Simulation summary

formula	functional	remark	result
Nd$_2$O$_2$Te(103) deposited on La$_2$GeI$_2$(0001)	r2SCAN+rVV10	-	work of separation 0.31 J/m2; closest atomic contact across the interface 3.30 Å; dipole-induced potential shift at the interface -0.27 eV
Pd(111) deposited on FeBO$_3$(0001)	r2SCAN+rVV10	this method failed a lab check: work of separation	work of separation 1.03 J/m2
BaF$_2$(110) deposited on YAlO$_3$(100), lattice match 2	r2SCAN+rVV10	-	work of separation 0.880 J/m2; closest atomic contact across the interface 1.89 Å; dipole-induced potential shift at the interface -2.95 eV
I4/mmm VNi3(001) on Pbam Ti9Se2(010)	r2SCAN+rVV10	-	work of separation 3.71 J/m2; closest atomic contact across the interface 2.42 Å; contact potential across the interface 0.58 eV
Fm-3m TiC(100) on P21/c LaVO4(011)	r2SCAN+rVV10	this method failed a lab check: work of separation	work of separation 0.69 J/m2
CeO$_2$(111) deposited on CaCd$_2$As$_2$(0001)	r2SCAN+rVV10	-	work of separation 0.62 J/m2; closest atomic contact across the interface 2.38 Å; dipole-induced potential shift at the interface 0.26 eV
Mo$_2$N(001) deposited on Zr$_2$Ni(101)	r2SCAN+rVV10	-	work of separation 3.50 J/m2; closest atomic contact across the interface 2.18 Å; contact potential across the interface 0.28 eV
Fe(100) deposited on Cu$_2$CdGeTe$_4$(001)	r2SCAN+rVV10	this method failed a lab check: work of separation	work of separation 1.83 J/m2
SnO(001) deposited on CaWO$_4$(001)	r2SCAN+rVV10	-	work of separation 0.47 J/m2; closest atomic contact across the interface 3.13 Å; dipole-induced potential shift at the interface -0.25 eV
Cr$_3$Si(100) deposited on tetragonal YSi$_2$(001)	r2SCAN+rVV10	-	work of separation 3.66 J/m2; closest atomic contact across the interface 2.29 Å; contact potential across the interface -0.48 eV
hexagonal Co(10$\bar{1}$1) deposited on MgB$_7$(011)	r2SCAN+rVV10	this method failed a lab check: work of separation	work of separation 4.03 J/m2
Zr(0001) deposited on IrAs$_3$(110)	r2SCAN+rVV10	this method failed a lab check: work of separation	work of separation 4.07 J/m2
GaP(110) deposited on Bi$_2$Te$_2$S(0001)	r2SCAN+rVV10	-	work of separation 0.277 J/m2; closest atomic contact across the interface 3.51 Å; dipole-induced potential shift at the interface 0.226 eV
Ag(111) on top of LaAlO$_3$(10$\bar{1}$0)	r2SCAN+rVV10	this method failed a lab check: a work of adhesion's change between two substrates	work of separation 0.720 J/m2; adhesion energy W$_{ad}$ (capped at twice the metal's surface energy) 0.721 J/m2; equilibrium wetting angle θ$_{eq}$ 115 deg
HoS(100) deposited on RbHoS$_2$(10$\bar{1}$1)	r2SCAN+rVV10	this method failed a lab check: work of separation	work of separation 0.49 J/m2
GeS(100) deposited on AlInP$_2$(100) [zincblende (110)]	r2SCAN+rVV10	-	work of separation 0.409 J/m2; closest atomic contact across the interface 2.38 Å; dipole-induced potential shift at the interface -0.281 eV